Simulation summary

Task: estimate the r2SCAN result for Ga3SiCP3 (Pm).
Answer: cell volume V 138.1 Å³ and number of formula units Z 1

Q: What does HSE06 give for La2ZnPtO6 (R-3)?
A: The cell volume V (hexagonal axes, Z = 3) is 373.8 Å³ and the volume per atom is 12.46 Å³.

Task: estimate the r2SCAN+D3(BJ) result for triclinic SnTa2Te6 (#2).
Answer: cell volume V (9 atoms) 261.7 Å³ and volume per atom 29.08 Å³

Task: estimate the HISS result for tetragonal Zr3Sc3Ru2Pd4 (#139).
Answer: cell volume V (24 atoms) 426.3 Å³ and volume per atom 17.76 Å³

Q: What does LDA give for tetragonal YScInN3 (#107)?
A: The cell volume V is 149.7 Å³ and the number of atoms in the cell is 12.

Task: estimate the PBEsol result for tetragonal PtTi (#123).
Answer: cell volume V 30.65 Å³, number of atoms in the cell 2 and volume per atom 15.32 Å³

Task: estimate the revPBE result for rhombohedral CuAl (#166).
Answer: cell volume V (hexagonal axes) 83.88 Å³, number of formula units Z 3 and volume per atom 13.98 Å³

Task: estimate the LDA result for rhombohedral BaSn2N2 (#166).
Answer: cell volume V (hexagonal axes, Z = 3) 285.7 Å³

Task: estimate the r2SCAN result for tetragonal Ti6RhCu (#139).
Answer: cell volume V (Z = 2) 251.2 Å³

Task: estimate the r2SCAN result for tetragonal Re2CoZn (#99).
Answer: cell volume V 54.42 Å³ and number of formula units Z 1

Q: What does r2SCAN+rVV10 give for monoclinic Li2Sr2Ca2Ge2Te4Se3 (#8)?
A: The cell volume V (Z = 2) is 825.3 Å³.

Task: estimate the PBE result for In2AuSb3 (Imm2).
Answer: cell volume V (12 atoms) 416.8 Å³ and volume per atom 34.73 Å³

Task: estimate the MS2 result for BaGeAs (P-6m2).
Answer: cell volume V 85.68 Å³ and number of formula units Z 1

Q: What does r2SCAN+D3 give for rock-salt KBr (Fm-3m)?
A: The cell volume V (Z = 4) is 280.6 Å³.

Task: estimate the HSEsol result for rhombohedral CuZrNS (#166).
Answer: cell volume V (hexagonal axes) 667.7 Å³ and number of formula units Z 12

Q: What does PBEsol give for orthorhombic Nb2O5 (#25)?
A: The cell volume V is 172.2 Å³ and the number of formula units Z is 2.